Compound, Space group, Method, Result
Nb3Ni6Al2, "Im-3m, No. 229", r2SCAN, "Drude plasma frequency 3.43 eV; vF,rms 2.63 ×10⁵ m/s; λ × ρ0 12.0 ×10⁻¹⁶ Ω m²"
HfFe4B2, P42/mnm, r2SCAN, "Drude plasma frequency 3.74 eV; vF,rms 3.49 ×10⁵ m/s; λ × ρ0 13.5 ×10⁻¹⁶ Ω m²; minimum unscreened plasma frequency 3.64 eV; ωp,max 3.93 eV; ρ × λ (best axis) 13.3 ×10⁻¹⁶ Ω m²"
ScNbPt6, P4/mmm, r2SCAN, "Drude plasma frequency 2.05 eV; vF,rms 4.02 ×10⁵ m/s; λ × ρ0 58.7 ×10⁻¹⁶ Ω m²; minimum unscreened plasma frequency 1.91 eV; ωp,max 2.12 eV; ρ × λ (best axis) 54.9 ×10⁻¹⁶ Ω m²"
NiRh6Zn, "C2/m, No. 12", r2SCAN, "Drude plasma frequency 3.83 eV; vF,rms 2.97 ×10⁵ m/s; λ × ρ0 11.2 ×10⁻¹⁶ Ω m²; minimum unscreened plasma frequency 3.31 eV; ωp,max 4.09 eV; ρ × λ (best axis) 10.4 ×10⁻¹⁶ Ω m²"
LuPt2Si2, "P4/nmm, No. 129", r2SCAN, "Drude plasma frequency 4.99 eV; vF,rms 5.95 ×10⁵ m/s; λ × ρ0 12.4 ×10⁻¹⁶ Ω m²; minimum unscreened plasma frequency 4.32 eV; ωp,max 5.30 eV; ρ × λ (best axis) 10.7 ×10⁻¹⁶ Ω m²"
Sc2Ru5SiB2, "P4/mbm, No. 127", r2SCAN, "Drude plasma frequency 3.73 eV; vF,rms 2.92 ×10⁵ m/s; λ × ρ0 12.0 ×10⁻¹⁶ Ω m²; minimum unscreened plasma frequency 2.74 eV; ωp,max 5.18 eV; ρ × λ (best axis) 7.15 ×10⁻¹⁶ Ω m²"
CuSi, "Immm, No. 71", r2SCAN, "Drude plasma frequency 6.49 eV; vF,rms 9.65 ×10⁵ m/s; λ × ρ0 12.0 ×10⁻¹⁶ Ω m²; minimum unscreened plasma frequency 6.28 eV; ωp,max 6.60 eV; ρ × λ (best axis) 10.9 ×10⁻¹⁶ Ω m²"
La3Pd2Pt2Ge4, "Immm, No. 71", r2SCAN, "Drude plasma frequency 3.52 eV; vF,rms 4.08 ×10⁵ m/s; λ × ρ0 17.4 ×10⁻¹⁶ Ω m²; minimum unscreened plasma frequency 2.90 eV; ωp,max 3.93 eV; ρ × λ (best axis) 13.6 ×10⁻¹⁶ Ω m²"
Ca2RuZn2, "Immm, No. 71", r2SCAN, "Drude plasma frequency 4.34 eV; vF,rms 5.40 ×10⁵ m/s; λ × ρ0 14.8 ×10⁻¹⁶ Ω m²; minimum unscreened plasma frequency 2.66 eV; ωp,max 6.01 eV; ρ × λ (best axis) 8.19 ×10⁻¹⁶ Ω m²"
Mg5Au6In, Immm, r2SCAN, "Drude plasma frequency 7.19 eV; vF,rms 11.7 ×10⁵ m/s; λ × ρ0 11.6 ×10⁻¹⁶ Ω m²; minimum unscreened plasma frequency 6.61 eV; ωp,max 7.65 eV; ρ × λ (best axis) 10.3 ×10⁻¹⁶ Ω m²"
BaSr3Ca4, "Immm, No. 71", r2SCAN, "Drude plasma frequency 1.25 eV; vF,rms 2.03 ×10⁵ m/s; λ × ρ0 70.7 ×10⁻¹⁶ Ω m²; minimum unscreened plasma frequency 0.83 eV; ωp,max 1.54 eV; ρ × λ (best axis) 48.3 ×10⁻¹⁶ Ω m²"
W2Ni8Pt, "C2/m, No. 12", r2SCAN, "Drude plasma frequency 2.09 eV; vF,rms 1.64 ×10⁵ m/s; λ × ρ0 20.8 ×10⁻¹⁶ Ω m²; minimum unscreened plasma frequency 1.73 eV; ωp,max 2.42 eV; ρ × λ (best axis) 15.2 ×10⁻¹⁶ Ω m²"
CaNiPd, "Imma, No. 74", r2SCAN, "Drude plasma frequency 3.39 eV; vF,rms 3.39 ×10⁵ m/s; λ × ρ0 15.9 ×10⁻¹⁶ Ω m²; minimum unscreened plasma frequency 3.26 eV; ωp,max 3.56 eV; ρ × λ (best axis) 14.5 ×10⁻¹⁶ Ω m²"
BaCaN, "R3m, No. 160", r²SCAN+rVV10, "Drude plasma frequency 2.51 eV; vF,rms 4.56 ×10⁵ m/s; λ × ρ0 35.9 ×10⁻¹⁶ Ω m²; minimum unscreened plasma frequency 1.04 eV; ωp,max 2.99 eV; ρ × λ (best axis) 25.5 ×10⁻¹⁶ Ω m²"
Ni15PtZn4, P4/mmm, r2SCAN, "Drude plasma frequency 4.14 eV; vF,rms 3.13 ×10⁵ m/s; λ × ρ0 11.7 ×10⁻¹⁶ Ω m²; minimum unscreened plasma frequency 3.59 eV; ωp,max 4.39 eV; ρ × λ (best axis) 10.1 ×10⁻¹⁶ Ω m²"
TiNi6Al, "P4/mmm, No. 123", r2SCAN, "Drude plasma frequency 3.00 eV; vF,rms 2.63 ×10⁵ m/s; λ × ρ0 18.3 ×10⁻¹⁶ Ω m²; minimum unscreened plasma frequency 2.71 eV; ωp,max 3.13 eV; ρ × λ (best axis) 17.2 ×10⁻¹⁶ Ω m²"
AgNiTe, P4/nmm, r2SCAN, "Drude plasma frequency 4.18 eV; vF,rms 4.94 ×10⁵ m/s; λ × ρ0 14.1 ×10⁻¹⁶ Ω m²; minimum unscreened plasma frequency 3.61 eV; ωp,max 4.44 eV; ρ × λ (best axis) 12.6 ×10⁻¹⁶ Ω m²"
FePd2Cu2, C2/m, r2SCAN, "Drude plasma frequency 5.78 eV; vF,rms 6.26 ×10⁵ m/s; λ × ρ0 10.9 ×10⁻¹⁶ Ω m²; minimum unscreened plasma frequency 5.53 eV; ωp,max 5.95 eV; ρ × λ (best axis) 9.88 ×10⁻¹⁶ Ω m²"
Ca3Ni6RuB2, "R-3m, No. 166", r2SCAN, "Drude plasma frequency 2.83 eV; vF,rms 2.36 ×10⁵ m/s; λ × ρ0 15.4 ×10⁻¹⁶ Ω m²; minimum unscreened plasma frequency 2.56 eV; ωp,max 3.30 eV; ρ × λ (best axis) 11.3 ×10⁻¹⁶ Ω m²"
MgAu5Te, "P4/mmm, No. 123", r2SCAN, "Drude plasma frequency 6.47 eV; vF,rms 9.34 ×10⁵ m/s; λ × ρ0 12.1 ×10⁻¹⁶ Ω m²; minimum unscreened plasma frequency 6.11 eV; ωp,max 7.14 eV; ρ × λ (best axis) 10.4 ×10⁻¹⁶ Ω m²"
LaHfRh, "P4/nmm, No. 129", r2SCAN, "Drude plasma frequency 4.41 eV; vF,rms 4.27 ×10⁵ m/s; λ × ρ0 11.3 ×10⁻¹⁶ Ω m²; minimum unscreened plasma frequency 4.04 eV; ωp,max 5.07 eV; ρ × λ (best axis) 9.26 ×10⁻¹⁶ Ω m²"
Ca2Au6Ge3, "P-62m, No. 189", r2SCAN, "Drude plasma frequency 3.77 eV; vF,rms 5.42 ×10⁵ m/s; λ × ρ0 21.8 ×10⁻¹⁶ Ω m²; minimum unscreened plasma frequency 2.94 eV; ωp,max 5.04 eV; ρ × λ (best axis) 13.4 ×10⁻¹⁶ Ω m²"
Au2ZrGa, "Fm-3m, No. 225", r2SCAN, "Drude plasma frequency 5.68 eV; vF,rms 8.66 ×10⁵ m/s; λ × ρ0 13.3 ×10⁻¹⁶ Ω m²"
SrPd2Au, "R-3m, No. 166", r2SCAN, "Drude plasma frequency 2.96 eV; vF,rms 4.94 ×10⁵ m/s; λ × ρ0 30.4 ×10⁻¹⁶ Ω m²; minimum unscreened plasma frequency 2.72 eV; ωp,max 3.38 eV; ρ × λ (best axis) 26.2 ×10⁻¹⁶ Ω m²"